compound, space group, functional, density of states at the Fermi level [per eV per atom]
InPd₄Y₅, "P4/mmm, #123", DFT (r2SCAN), 0.54
Zr4AuC2, Cmcm, DFT (r2SCAN), 0.55
CSbScY₂, "P4/mmm, #123", DFT (r2SCAN), 0.65
Ba3Cd2Sb4, C2/m, r2SCAN+rVV10, 0.11
CaTe₃Y₂, "P3̄m1, #164", r2SCAN+rVV10, 0.39
AlFe₃Ni₆, "P2₁/m, #11", DFT (r2SCAN), 0.58
Ba3YFe2O9, P-3m1, r2SCAN+U, 0.16
Mg2Au8Sb, C2/m, DFT (r2SCAN), 0.30
Na₂RhSr₆, "Fm3̄m, #225", DFT (r2SCAN), 0.62
Y3Sc3IrGe2, Amm2, DFT (r2SCAN), 0.48
AlCu₃Ni₆, "P2₁/m, #11", DFT (r2SCAN), 0.79
In₁₂Mg₅Sn₂, "C2/m, #12", DFT (r2SCAN), 0.40
Al₂La₃Mg₄, "C2/m, #12", DFT (r2SCAN), 0.71
Ni₂ScYZn, "Imm2, #44", DFT (r2SCAN), 0.57
Pd₂Si₂Yb, "I4/mmm, #139", DFT (r2SCAN), 0.97
CuSbSr, "I4₁md, #109", r2SCAN+rVV10, 0.17